{"formula": "rock salt HoBi", "xc": "HSE06 hybrid DFT", "Seebeck coefficient S (undoped, DOS scattering, 300 K) [uV/K]": 0, "Seebeck coefficient S (undoped, DOS scattering, 600 K) [uV/K]": -1, "Seebeck coefficient S (undoped, DOS scattering, 900 K) [uV/K]": 0}
{"formula": "SiO₂", "sg": "Cc", "case": "(010) surface, top layer O, then Si, from the bulk band edges", "xc": "HSE06 hybrid DFT", "surface electron affinity (EA) [eV]": 2.9, "measured": "SiO2 (amorphous): surface electron affinity = 0.9 eV (300 K, approximate)"}